Calculated properties

Formula  Space group  Method  Result
triclinic TiCsPS5  P-1  hybrid DFT (HSE06)  calculated bandgap energy 2.1 eV
tetragonal Co4Sc4Ge7  I4/mmm  PBEsol+DMFT at 600 K with a fixed double counting  percentage of magnetic-ion-derived states at the poorer edge of the DMFT gap Eg, reported as 0 if Eg is zero or set by a wide band 0.00 %
orthorhombic Au5Cu6Ge  Immm  DFT (r2SCAN)  volume-normalised absorption cross-section of a small spherical particle in water over 400–700 nm 24 μm²/μm³; volume-normalised absorption cross-section of a small spherical particle in water over 700–1350 nm 2.3 μm²/μm³
monoclinic Sc5KSe8  C2/m  r2SCAN+rVV10  electron effective mass along [010] 0.60 m_e; electron mass 5° off the a-axis 1.3 m_e; electron effective mass at 5° from the normal to the ab plane 2.9 m_e